Calculated properties

## Ir3Pd [R-3m]
MACE-MPA-0 (machine-learned potential) results
volume of the unit cell (hexagonal axes, 12 atoms): 174.6 Å³
volume per atom: 14.55 Å³

## AlGeAs [R3m]
r2SCAN meta-GGA results
volume of the unit cell (hexagonal axes): 414.2 Å³
number of formula units Z: 6
volume per atom: 23.01 Å³